{"formula": "AuLaCa", "sg": "P-62m, hexagonal", "xc": "DFT (r2SCAN)", "saturation magnetization [T]": 0.031, "spin polarisation P(E_F) [%]": 13}
{"formula": "RhCdBi2O6", "sg": "R3, rhombohedral", "xc": "DFT (r2SCAN)", "saturation magnetization [T]": 0.085, "spin polarisation P(E_F) [%]": -55}
{"formula": "Mo2PuKO8", "sg": "P-3m1, trigonal", "xc": "r²SCAN+U", "saturation magnetization [T]": 0.25}
{"formula": "CuC10N3H9Cl2", "sg": "C2, monoclinic", "xc": "r²SCAN+rVV10", "saturation magnetization [T]": 0.044}
{"formula": "Hf3VTe8", "sg": "R-3m", "xc": "r²SCAN+rVV10", "saturation magnetization [T]": 0.058, "spin polarisation P(E_F) [%]": 59}
{"formula": "FeCoSr4O8", "sg": "Cmmm, orthorhombic", "xc": "r²SCAN+U", "saturation magnetization [T]": 0.44}
{"formula": "Nb4AmKO12", "sg": "Amm2, orthorhombic", "xc": "DFT (r2SCAN)", "saturation magnetization [T]": 0.29}
{"formula": "C12H24MnN10O8", "sg": "P-1", "xc": "r²SCAN+rVV10", "saturation magnetization [T]": 0.12}
{"formula": "UGaLiCl6", "sg": "P-31c, trigonal", "xc": "r²SCAN+U", "saturation magnetization [T]": 0.091}
{"formula": "AlV4Te8", "sg": "F-43m", "xc": "r²SCAN+rVV10", "saturation magnetization [T]": 0.24}
{"formula": "CeLa5P6", "sg": "C2/m, monoclinic", "xc": "r²SCAN+rVV10", "saturation magnetization [T]": 0.028, "spin polarisation P(E_F) [%]": 79}
{"formula": "alpha-VTeO4", "xc": "r²SCAN+U+rVV10", "saturation magnetization [T]": 0.15}